[r2SCAN+D3(BJ)] ordered Ti0.75Zr0.25S0.75Se1.25 (Cm, #8), at 8 GPa: maximum distance from S to its first-shell neighbors = 2.484 Å, ΔV/V = -13.25 %